First-principles data

| crystal | symmetry | theory | result |
|---|---|---|---|
| Mg6Zn2Ga | Immm | r2SCAN | conventional cell volume 713.5 Å³; number of atoms in the cell 36; volume per atom 19.82 Å³ |
| ordered Al₀.₇₅Ga₀.₂₅Sb | P-43m, #215 | r2SCAN+rVV10 | conventional cell volume 232.1 Å³; number of atoms in the cell 8 |
| AlGaPd₄Sc₂ | P4/mmm, #123 | r2SCAN | conventional cell volume 127.4 Å³; number of formula units Z 1 |
| diamond cubic silicon | - | PBEsol | conventional cell volume (8 atoms) 160.3 Å³ |
| TaW2MoAs4 | Pmm2 | vdW-DF2 | conventional cell volume 145.7 Å³; number of formula units Z 1; volume per atom 18.22 Å³ |
| LuTlS2 | R-3m | PET-MAD-S 1.6 (machine-learned potential) | conventional cell volume (hexagonal axes, 12 atoms) 300.0 Å³ |
| InGa3Al2N6 | Pm | r2SCAN | conventional cell volume 140.7 Å³; number of atoms in the cell 12 |
| NbWSi4 | Amm2 | PBEsol | conventional cell volume 169.6 Å³; number of formula units Z 2 |